Simulation summary

formula & space group & functional & result \\
\hline
hexagonal ThPtPb & P$\bar{6}$2m & PBEsol & unit cell volume (9 atoms) 215.0 Å³ \\
tetragonal HfCoVSi$_{2}$ & I$\bar{4}$m2 & MACE-MPA-0 (machine-learned potential) & unit cell volume (10 atoms) 144.6 Å³ \\
monoclinic IrNi$_{3}$Ge$_{2}$Si$_{2}$ & Pm & PET-OMat-S (machine-learned potential) & unit cell volume 108.6 Å³; number of atoms in the cell 8; volume per atom 13.58 Å³ \\
monoclinic GaTe & C2/m & r²SCAN+D3(BJ) & unit cell volume (Z = 12) 729.9 Å³ \\
PbSe2 & C2/m & r²SCAN+rVV10 & unit cell volume (12 atoms) 359.8 Å³ \\
monoclinic W$_{3}$SiGe$_{5}$ & C2 & SevenNet-0 (machine-learned potential) & unit cell volume (Z = 2) 272.7 Å³ \\
orthorhombic Sr(OH)$_{2}$·H$_{2}$O & Pmc2$_{1}$ & r²SCAN+rVV10 & unit cell volume (16 atoms) 146.7 Å³; volume per atom 9.170 Å³ \\
monoclinic HfTi$_{2}$Bi & P2$_{1}$/m & PET-MAD-S 1.6 (machine-learned potential) & unit cell volume 164.6 Å³; number of formula units Z 2 \\
tetragonal Li$_{4}$OI$_{2}$ & I4/mmm & SevenNet-0 (machine-learned potential) & unit cell volume 278.3 Å³; number of atoms in the cell 14 \\
SnHfO3 & R3m & r2SCAN & unit cell volume (hexagonal axes, 15 atoms) 215.6 Å³; volume per atom 14.38 Å³ \\
hexagonal Ag$_{6}$ZnAl & P$\bar{6}$m2 & r2SCAN & unit cell volume 132.2 Å³; number of formula units Z 1; volume per atom 16.53 Å³ \\
orthorhombic GdNiO$_{3}$ & - & r2SCAN & unit cell volume 215.0 Å³; number of atoms in the cell 20 \\
Cd7ZnS6Se2 & P3m1 & HSE06 & unit cell volume 410.6 Å³; number of formula units Z 1; volume per atom 25.67 Å³ \\
PbGeO3 & R-3 & PBE & unit cell volume (hexagonal axes) 539.4 Å³; number of formula units Z 6 \\
monoclinic HfZr$_{5}$Al$_{3}$N$_{3}$ & Cm & HSE06 & unit cell volume (Z = 2) 388.1 Å³; volume per atom 16.17 Å³ \\
monoclinic Cu$_{2}$Cd$_{3}$O$_{5}$ & C2/c & r²SCAN+U & unit cell volume 478.0 Å³; number of atoms in the cell 40 \\
Li6Si & R-3m & HSEsol & unit cell volume (hexagonal axes, Z = 3) 343.7 Å³ \\
monoclinic YGa$_{2}$AlN$_{4}$ & Pm & LDA & unit cell volume (Z = 1) 98.49 Å³ \\
trigonal Cs$_{4}$IrCuC$_{4}$ & P$\bar{3}$m1 & MACE-MPA-0 (machine-learned potential) & unit cell volume 296.5 Å³; number of atoms in the cell 10; volume per atom 29.65 Å³ \\
SrCaMgPAs & Cmc21 & PBEsol & unit cell volume (Z = 4) 504.9 Å³ \\
monoclinic NaSn$_{2}$VO$_{6}$ & P2$_{1}$/c & r²SCAN+U & unit cell volume 519.2 Å³; number of atoms in the cell 40 \\
tetragonal Ba$_{4}$ZnTiTa$_{2}$O$_{12}$ & P4/mmm & r2SCAN & unit cell volume 268.8 Å³; number of atoms in the cell 20; volume per atom 13.44 Å³ \\
orthorhombic Zr$_{2}$CN & Pnma & PBEsol & unit cell volume 196.7 Å³; number of formula units Z 4 \\
orthorhombic TlPbI$_{3}$ & Cmcm & HSE06+D3 & unit cell volume (20 atoms) 787.6 Å³; volume per atom 39.38 Å³ \\